We ran r²SCAN+rVV10 on a bilayer with MoSTe on top of PbI₂ and found that its binding energy is 12.0 meV/Å², its spacing is 3.85 Å and its interface dipole is 0.0122 eV. We ran r²SCAN+rVV10 on a bilayer with CdCl₂ on top of HfS₃ and found that its binding energy is 12.2 meV/Å², its spacing is 3.38 Å and its interface dipole is -0.0263 eV. When Mo0.5W0.5Te2 on MoSTe is calculated with r²SCAN+rVV10, the binding energy is 17.48 meV/Å², the spacing is 3.945 Å and the interface dipole is 0.042 eV. We ran r²SCAN+rVV10 on a bilayer with WSTe on top of PtS₂ (remark: unreliable, as it has next to no gap) and found that its binding energy is 16.75 meV/Å², its spacing is 3.615 Å and its interface dipole is -0.227 eV.